[r2SCAN] Si (elemental silicon), interstitial S (S_i) diffusion, q = 0: E_mig for 3D diffusion = 1.48 eV